BS (boron monosulfide) (Fmm2, #42) | r²SCAN+D3(BJ) | unit cell volume: 218.8 Å³ | number of formula units Z: 8